Simulation summary

With r2SCAN, we obtain for CrGeON (Pmc21) a largest spin moment within a sphere of 3.02 μB and a best other order less best altermagnet of -120 meV per magnetic atom.

Calculations on BiCuNiO4 (Imma) with r2SCAN+U yield a largest spin moment within a sphere of 1.69 μB and a best other order less best altermagnet of -9.8 meV per magnetic atom.